Simulation summary

Cs2Fe2O3F2 (space group R32) was studied in r2SCAN, where its volume equals 23 Å³/atom.

Within r2SCAN+rVV10, Li3LaCrN3 (space group R-3, rhombohedral) is found to have a density of 4.74 g/cm³, an energy above competing phases of 32 meV/atom and a cohesive energy of 4.33 eV/atom.

ordered Ta0.5Nb0.5C (space group P4/nmm, tetragonal) (superlattice, 2/2 stacking) was studied in PBE, where its density of states within about 0.4 eV of the Fermi level equals 0.338 states/eV per atom.

Within HSEsol, Cd3Hg3S3TeSe2 (space group P31m, trigonal) is found to have a calculated band gap of 0.5 eV.

GeIBr (space group Pmmn, orthorhombic) was studied in HSE06, where its calculated band gap equals 2.1 eV.

A Ge substitutional on P (Ge_P) in ordered In0.5Al0.5P0.5Sb0.5 (space group R3m, rhombohedral) (substitution level 1/7) was studied in PBE (remark: doubtful), where its substitution energy equals 1.2 eV.

pyrite-type ruthenium disulphide (space group Pa-3, cubic) was studied in SCAN, where its calculated band gap equals 0.8 eV. In experiments on it, the band gap is 1.4 eV.

Within r2SCAN+rVV10, K2HgTe2 (space group Ibam) is found to have a static dielectric constant of 10.

Within PBE, Ir3Sn (space group Pm-3m, cubic) is found to have a shear modulus of 103 GPa and a Young's modulus of 273 GPa.

Within HSE06, BaPbLuTaO6 (space group R3, rhombohedral) is found to have a calculated band gap of 4.9 eV.

Within r2SCAN+U, MgMn4O8 (space group Cm, monoclinic) is found to have a largest atomic moment of 4.09 μB, a magnetisation of 1.21 T and a lead of parallel spins over the best other order of 6 meV per magnetic atom.

Within PBEsol, SrHgO2 (space group R-3m, rhombohedral) (biaxially strained by -1.5% in the (0001) plane) is found to have a bulk modulus of 68 GPa.

GaBAs2 (space group P-4m2, tetragonal) was studied in LDA, where its calculated band gap equals 0.3 eV.

Within PBEsol, TiV4C4 (space group I4/m, tetragonal) is found to have a volume of 10 Å³/atom.

Os2ZrSi (space group Fm-3m, cubic) (spin polarisation off) was studied in r2SCAN, where its formation energy equals -0.4 eV/atom.

NbTiCN (space group P3m1, trigonal) was studied in r2SCAN, where its resistivity at 300 K equals 42 μΩ cm.